First-principles data

| Crystal | Symmetry | System | Theory | Remark | Hole effective mass (harmonic mean over directions) [m₀] |
|---|---|---|---|---|---|
| Ge<sub>2</sub>H<sub>12</sub>B<sub>2</sub>N<sub>2</sub> | P2<sub>1</sub>/c, No. 14 | at 4 GPa | rVV10 | - | 1.280 |
| B-Ta<sub>2</sub>O<sub>5</sub> | C2/c, No. 15 | -4.5% uniaxial strain along [100] | DFT (PBEsol) | doubtful | 5.564 |